First-principles data

Q: What does MACE-MPA-0 (machine-learned potential) give for Ag1 Ni2 Pd1 Ti8 (#139)?
A: The vt (polycrystal) is 2.808 km s⁻¹ and the θD from the mean sound velocity is 375.2 K.

Q: What does PET-OMat-S (machine-learned potential) give for V2CrRh5 (Cm)?
A: The vt (polycrystal) is 3.155 km s⁻¹ and the θD from the mean sound velocity is 439.0 K.

Task: estimate the GGA-PBEsol result for Cu4 S2 Te2 Ti1 (#42).
Answer: vt (polycrystal) 2.390 km s⁻¹ and θD from the mean sound velocity 294.7 K

Task: estimate the PET-MAD-S 1.6 (machine-learned potential) result for Rb2AcYTeS3 (Pm).
Answer: vt (polycrystal) 2.273 km s⁻¹ and θD from the mean sound velocity 234.9 K

Q: What does GGA-PBEsol give for As1 Rh1 Te1 (#29)?
A: The vt (polycrystal) is 3.042 km s⁻¹ and the θD from the mean sound velocity is 374.1 K.

Task: estimate the PET-OMAD-S (machine-learned potential) result for As1 P1 Sr1 Tl2 (#1).
Answer: vt (polycrystal) 1.858 km s⁻¹ and θD from the mean sound velocity 201.8 K

Task: estimate the PET-MAD-S 1.6 (machine-learned potential) result for Cd2Zn2STe2Se (Pm).
Answer: vt (polycrystal) 1.906 km s⁻¹ and θD from the mean sound velocity 210.0 K

Q: What does GGA-PBEsol give for Co2 Fe9 Mn1 (#123)?
A: The vt (polycrystal) is 3.508 km s⁻¹ and the θD from the mean sound velocity is 526.3 K.

Task: estimate the GGA-PBEsol result for In3BP4 (Pmm2).
Answer: vt (polycrystal) 2.896 km s⁻¹ and θD from the mean sound velocity 347.0 K

Q: What does PET-MAD-S 1.6 (machine-learned potential) give for B8 Nb1 V1 (#12)?
A: The vt (polycrystal) is 7.311 km s⁻¹ and the θD from the mean sound velocity is 1176 K.

Q: What does GGA-PBEsol give for Mg2CdZnO4 (Pm)?
A: The vt (polycrystal) is 2.743 km s⁻¹ and the θD from the mean sound velocity is 392.6 K.